Task: estimate the r2SCAN+rVV10 with HSE06 band edges result for the sulfur self-interstitial (S_{i}) in YPSe3S (P-1) (remark: further charges may be stable).
Answer: emission linewidth at 300 K for electron capture by the +2 charge state 0.45 eV

Task: estimate the r2SCAN with HSE06 band edges result for a fluorine-site vacancy (V_{F}) in CuSrSeF (P4/nmm).
Answer: emission linewidth at 300 K for hole capture by the 0 charge state 0.44 eV

Q: What does r2SCAN+rVV10 with HSE06 band edges give for Te on Cd's site in Cd4Te3S (Pmn21) (site 2a at 0 0.83 0.46)?
A: The emission linewidth at 300 K for electron capture by the +1 charge state is 0.34 eV.

Task: estimate the r2SCAN with HSE06 band edges result for a nitrogen substitutional on sulfur (N_{S}) in chalcopyrite copper thiogallate (remark: further charges may be stable).
Answer: emission linewidth at 300 K for electron capture by the 0 charge state 0.22 eV

Q: What does r2SCAN with HSE06 band edges give for a fluorine substitutional on oxygen (F_{O}) in Au2CaO4 (I4_1/a) (remark: further charges may be stable)?
A: The emission linewidth at 300 K for hole capture by the 0 charge state is 0.47 eV.

Q: What does r2SCAN with HSE06 band edges give for an arsenic substitutional on germanium (As_{Ge}) in Sr3GeO5 (P4/ncc)?
A: The emission linewidth at 300 K for hole capture by the -1 charge state is 0.69 eV.

Task: estimate the r2SCAN+rVV10 with HSE06 band edges result for interstitial Na in Na3SmBr6 (R-3) (remark: further charges may be stable).
Answer: emission linewidth at 300 K for hole capture by the 0 charge state 0.45 eV

Q: What does HSE06 give for a fluorine substitutional on tellurium (F_{Te}) in 2H-molybdenum(IV) telluride?
A: The emission linewidth at 300 K for electron capture by the +1 charge state is 0.30 eV.

Q: What does DD-RSH-CAM give for an indium substitutional on niobium (In_{Nb}) in zeta-niobia (remark: further charges may be stable)?
A: The emission linewidth at 300 K for electron capture by the -1 charge state is 0.82 eV.

Q: What does r2SCAN with HSE06 band edges give for a chlorine substitutional on oxygen (Cl_{O}) in NbO5As (P4/n) (Wyckoff 2c, x = 0.25, y = 0.25, z = 0.73) (remark: further charges may be stable)?
A: The emission linewidth at 300 K for hole capture by the 0 charge state is 0.58 eV.

Task: estimate the r2SCAN with HSE06 band edges result for a molybdenum substitutional on niobium (Mo_{Nb}) in Nb2Ba4O9 (P6_3/m) (remark: further charges may be stable).
Answer: emission linewidth at 300 K for hole capture by the 0 charge state 0.65 eV

Task: estimate the DD-RSH-CAM result for a vanadium substitutional on silicon in 4H-carborundum (Wyckoff position 2a (0, 0, 0)).
Answer: emission linewidth at 300 K for hole capture by the -1 charge state 0.46 eV

Q: What does r2SCAN with HSE06 band edges give for Ga on Ge's site in SrAl2GeO6 (C2/c) (remark: further charges may be stable)?
A: The emission linewidth at 300 K for electron capture by the 0 charge state is 0.75 eV.

Task: estimate the r2SCAN+rVV10 with HSE06 band edges result for a lanthanum substitutional on barium (La_{Ba}) in SnBa3TeS4 (Cmcm) (Wyckoff 4c, x = 0, y = 0.05, z = 0.25).
Answer: emission linewidth at 300 K for hole capture by the -1 charge state 0.48 eV

Task: estimate the r2SCAN with HSE06 band edges result for Ga vacancy in CaGa2S4 (Fddd) (site 32h at 0.09 0.3 0.25) (remark: further charges may be stable).
Answer: emission linewidth at 300 K for electron capture by the +1 charge state 0.64 eV

Task: estimate the r2SCAN with HSE06 band edges result for a silicon-site vacancy (V_{Si}) in chalcopyrite-type BeSiP2 (remark: further charges may be stable).
Answer: emission linewidth at 300 K for electron capture by the +1 charge state 0.35 eV

Q: What does r2SCAN with HSE06 band edges give for a silicon-site vacancy (V_{Si}) in SnZn2SiP4 (I-4) (remark: further charges may be stable)?
A: The emission linewidth at 300 K for electron capture by the +1 charge state is 0.27 eV.

Task: estimate the DD-RSH-CAM result for Au on Sn's site in rutile SnO2 (P42/mnm) (remark: further charges may be stable).
Answer: emission linewidth at 300 K for hole capture by the 0 charge state 0.72 eV

Task: estimate the r2SCAN with HSE06 band edges result for V on Mg's site in La3MgAlS7 (P63) (remark: further charges may be stable).
Answer: emission linewidth at 300 K for electron capture by the +1 charge state 0.36 eV

Task: estimate the r2SCAN with HSE06 band edges result for a chlorine substitutional on oxygen (Cl_{O}) in PdNa2P2O7 (C2/c) (8f (0.19, 0.48, 0.39)) (remark: further charges may be stable).
Answer: emission linewidth at 300 K for hole capture by the 0 charge state 0.67 eV

Task: estimate the r2SCAN with HSE06 band edges result for a nitrogen substitutional on oxygen (N_{O}) in gallium orthovanadate (GaVO4) (Cmcm) (8g (0.23, 0.98, 0.25)) (remark: further charges may be stable).
Answer: emission linewidth at 300 K for electron capture by the 0 charge state 0.61 eV

Q: What does HSE06 give for F on O's site in ceria (CeO2) (Fm-3m) (remark: further charges may be stable)?
A: The emission linewidth at 300 K for hole capture by the 0 charge state is 0.55 eV.

Task: estimate the r2SCAN with HSE06 band edges result for Ce on Bi's site in tetragonal scheelite BiVO4 (I41/a).
Answer: emission linewidth at 300 K for hole capture by the 0 charge state 0.51 eV

Task: estimate the r2SCAN with HSE06 band edges result for a scandium-site vacancy (V_{Sc}) in zircon-type scandium(III) phosphate.
Answer: emission linewidth at 300 K for electron capture by the -2 charge state 0.79 eV